cubic Ta4C3 (tantalum carbide) (Pm-3m, cubic); r2SCAN; shear modulus 148 GPa; Young's modulus 383 GPa
monoclinic YAg3P2S8 (C2/c, monoclinic); r2SCAN; shear modulus 12.1 GPa; Young's modulus 32.8 GPa; Poisson ratio 0.36; density 3.89 g/cm³; hydrostatic bulk modulus 39.1 GPa; universal anisotropy index 1.7
orthorhombic Lu3Ni2Ge3 (lutetium nickel germanide) (Cmcm, orthorhombic); r2SCAN; shear modulus 73.6 GPa; Young's modulus 181 GPa; Poisson ratio 0.23; density 10 g/cm³; hydrostatic bulk modulus 112 GPa; universal anisotropy index 0.01
rhombohedral Sc-Cu-Au-Al compound Sc4Cu2AuAl (R-3m, rhombohedral); r2SCAN; shear modulus 40.0 GPa; Young's modulus 105 GPa; Poisson ratio 0.32; density 6.02 g/cm³; hydrostatic bulk modulus 95.6 GPa; universal anisotropy index 0.95